When A15 Nb3Pb (Pm-3n) is calculated with OFR2, the unit-cell volume (8 atoms) is 151.4 Å³. When Ta2V2C3 (C2/m) is calculated with r2SCAN, the cell volume (Z = 2) is 157.9 Å³. When AuAgSn4 (P4/mmm) is calculated with HISS, the unit cell volume is 151.8 Å³, the number of atoms in the cell is 6 and the volume per atom is 25.31 Å³. We ran PBE on Cs2CaOsO6 (Fm-3m) and found that its cell volume is 648.8 Å³, its number of atoms in the cell is 40 and its volume per atom is 16.22 Å³. We ran AM05 on body-centered cubic Rb and found that its volume of the unit cell is 182.8 Å³ and its number of atoms in the cell is 2. We ran r2SCAN on InTi2C (R3m) and found that its unit cell volume (hexagonal axes) is 180.4 Å³ and its number of formula units Z is 3. We ran r2SCAN on Sr2Be2SnO6 (R-3m) and found that its volume of the conventional unit cell (hexagonal axes) is 402.6 Å³ and its number of formula units Z is 3. When MnBeZn2O4 (I-42m) is calculated with r2SCAN+rVV10, the unit cell volume (16 atoms) is 167.8 Å³. We ran LDA on Mg2YFe2 (I4/mmm) and found that its conventional cell volume is 178.3 Å³, its number of formula units Z is 2 and its volume per atom is 17.83 Å³. We ran PBEsol on K2InBiIBr5 (P1) and found that its volume of the unit cell is 388.0 Å³ and its number of formula units Z is 1. When RuZnGa2 (P4/mmm) is calculated with AM05, the cell volume is 55.31 Å³, the number of atoms in the cell is 4 and the volume per atom is 13.83 Å³. We ran r2SCAN on ZrCuSi (P63/mmc) and found that its volume of the conventional unit cell (Z = 2) is 94.72 Å³. When Cr2V3Se6 (R-3) is calculated with r2SCAN, the conventional cell volume (hexagonal axes) is 636.2 Å³ and the number of formula units Z is 3. When TaWC (P3m1) is calculated with RPBE, the unit cell volume (Z = 1) is 40.18 Å³. When AuSn2 (Fm-3m) is calculated with PET-OMat-S (machine-learned potential), the cell volume V is 312.5 Å³ and the number of formula units Z is 4. We ran MACE-MPA-0 (machine-learned potential) on Ru8SiGe7 (R3) and found that its cell volume (hexagonal axes, 48 atoms) is 693.9 Å³ and its volume per atom is 14.46 Å³.